Computed values

the Boltzmann equation for a metal (r²SCAN, scaled by Ziman's formula, with PBEsol's spin-orbit correction) run on Ir1 La1 Si3 (space group I4mm, #107) finished: ρ_ph(77 K) from Ziman's formula (r2SCAN, with any SOC correction) = 3.18 μΩ-cm